Y₂CuAu₃Si₄ (P4̄m2) was studied in DFT (r2SCAN), where its CIE L* equals 79, its a* equals -1, its CIELAB b* equals 2 and its CIE 1976 a,b chroma equals 2.